At the WC level, ordered Hg0.25Mg0.75Te0.5Se0.5 [Cmm2, No. 35] shows an electron band mass of 0.12 m₀. According to r²SCAN, Sn2Ni3Mg [P6/mmm, No. 191] has a ρλ product along the least favorable axis of 17.0 ×10⁻¹⁶ Ω m². According to r2SCAN+rVV10, CuLaBaSe3 [Cmcm, No. 63] has a shortest Cu–Se bond length of 2.46 Å, a shortest La–Se bond length of 2.94 Å and a shortest Ba–Se bond length of 3.25 Å. According to r²SCAN, TaWSi4 [C2/m] has an average volume of tantalum atoms by Bader partitioning of 13.5 Å³, an average volume of tungsten atoms by Bader partitioning of 15.5 Å³ and an average volume of silicon atoms by Bader partitioning of 13.7 Å³. At the r²SCAN level, PtSrGe [P213, No. 198] shows a Drude plasma energy of 2.7 eV, a square root of the mean-square Fermi velocity of 0.61 ×10⁶ m/s, a total density of states at E_F (spin up + spin down) of 0.18 per eV per atom, an electron–phonon coupling constant λ of 0.20, a transport EPC parameter of 0.18 and a median phonon energy weighted by α_tr²F(ω)/ω of 12 meV. According to r2SCAN+rVV10 with HSE06 band edges, interstitial Hg in HgZnSe2 [Pna21] (in the growth that favours it most) (remark: further charges may be stable) has a charge-state +2 formation energy (E_F at the VB maximum) of 0.43 eV, a charge-state +1 formation energy (E_F at the VB maximum) of 1.21 eV and a charge-state 0 formation energy (E_F at the VB maximum) of 2.11 eV. According to r²SCAN, CrSrAtO6 [P312, No. 149] has a volume per atom of 14 Å^3/atom. At the r²SCAN level, CaLaCo4Si2 [P-6m2] shows a formation enthalpy of -0.3 eV/atom. At the LDA level, Cu2Ag2Co [I4/mmm, No. 139] (ε_biax = +2% in the (001) plane, all other strains zero) shows a density of states within about 0.2 eV of the Fermi energy of 0.814 states/eV per atom, a spin polarisation near the Fermi level of -63.80 %, a highest spin moment of any atom of 1.378 Bohr magnetons, an orbital contribution to the magnetic moment of the most magnetic element of 0.114 Bohr magnetons, a ΔE vs. the undeformed cell of 10.86 meV/atom and an average of the two in-plane principal stresses (tension taken as positive) of 6.400 GPa. According to r2SCAN+rVV10, MgCaSe2 [Cmcm, No. 63] has an EFG V_zz (Ca) of -0.57 ×10²¹ V/m², an electric field gradient asymmetry η at the calcium nucleus of 0.82, an abs(C_Q) for Ca of 0.562 MHz, a highest-frequency Ca NQR line of 0.112 MHz, an EFG V_zz (Mg) of -1.37 ×10²¹ V/m² and an electric field gradient asymmetry η at the magnesium nucleus of 0.05. At the r²SCAN level, PtIr2RuW [P21/m, No. 11] (remark: the magnetic order is undecided) shows a maximum on-site magnetic moment of 0.37 Bohr magnetons, a magnetization of 0.00 T, a magnitude of the spin polarization at the Fermi level of 0.00 % and an energy advantage of parallel spin alignment over the best alternative arrangement of -1 meV per magnetic atom. At the r²SCAN level, Pt4HfMg3 [Pmma, No. 51] shows a Fermi-level density of states of 0.25 per eV per atom. According to v2-sregTM, Si4C3Ge [Pmm2, No. 25] (at 3 GPa) has a density of states within about 0.2 eV of the Fermi energy of 0.100 states/eV per atom. At the HSE06 with r2SCAN's spin-orbit shift level, a GeH/Mo0.75W0.25Te2 van der Waals heterostructure shows a calculated band gap of Mo0.75W0.25Te2 of 1.328 eV and a calculated band gap of GeH of 1.952 eV. At the r²SCAN level, Pt3Pd2Mn3 [Cmmm, No. 65] shows a magnetization of 0.42 T and a spin polarisation at the Fermi level of -24 %. According to r2SCAN with spin–orbit coupling, valence-band holes in Cu2CaO4 [I41/a, No. 88] (remark: The undoped crystal's own electrons and holes change the coefficient by 10 μV/K or more up to 10¹⁸ per cm³ at 600 K and up to 10¹⁹ at 900 K, and the second set's often at heavier doping and lower temperature too. Those values, of which some even have their sign reversed, hang on the gap, and on giving electrons and holes the same relaxation time. r2SCAN usually makes a gap too narrow; The holes are so heavy that they may hop rather than move in bands, which the calculation assumes) has a peak τ-scaled power factor σS²/τ at 300 K of 17 ×10¹⁰ W/(m K² s), a peak τ-scaled power factor σS²/τ at 600 K of 17 ×10¹⁰ W/(m K² s) and a peak τ-scaled power factor σS²/τ at 900 K of 17 ×10¹⁰ W/(m K² s). According to HSE06, a (011)-oriented surface of La6BO6N3 [Cmcm, No. 63] (outermost layer ON (out of LaO2N), subsurface LaO (out of LaO2N) and La, from the bulk band edges) has a surface IP of 4.0 eV. According to N12, the V(Rh)^0 defect in RhCa2 [I4/mcm, No. 140] (periodic cell with 24 atoms) has a density of states within about 0.4 eV of the Fermi energy of 0.604 states/eV per atom. At the r2SCAN with spin–orbit coupling level, Sn2S3O12 [R-3, No. 148] shows a valence-band spin-splitting energy of 0.00 meV, a valence-band spin-splitting constant of 0.00 eV Å, a CB spin splitting of 0.00 meV and a conduction band spin splitting parameter α_c of 0.00 eV Å. At the GGA-PBEsol level, Ag2Cu5Al [I4/mmm] (on the lattice of Ag2Zn5Al) shows a density of states within about 0.2 eV of the Fermi energy of 0.275 states/eV per atom. According to r2SCAN+rVV10 shifted to the HSE06 gap, AuK2Cl4 [P4/mmm, No. 123] has a n_⊥c (λ = 589 nm) of 0.28 and an index of refraction for c-polarized light (589 nm) of 1.61. According to r2SCAN+U, Na2CoCl4 [Pnma] (remark: Some of its fitted couplings may be false, so none of these values can be relied on) has a mean atomic spin moment of cobalt including its induced spin density of 3 Bohr magnetons. At the linear response in PBEsol level, Nb3As2Te2 [P-3m1, No. 164] shows an electron-phonon coupling constant of 0.65. According to r2SCAN+rVV10, Pm-3m LaAlO3(110) on I-42d CuAlSe2(110) has an interfacial work of separation of 1.60 J m⁻², a minimum atom–atom distance between film and substrate of 1.77 Å and an interface dipole of -1.87 eV.